First-principles data

VS (vanadium sulfide) in P6$_{3}$/mmc, No. 194 was studied in r2SCAN with spin-orbit coupling, self-consistent, where its MCA constant K from self-consistent r2SCAN calculations equals -0.25 MJ/m³ and its MAE per magnetic atom (r2SCAN, self-consistent) equals -0.049 meV.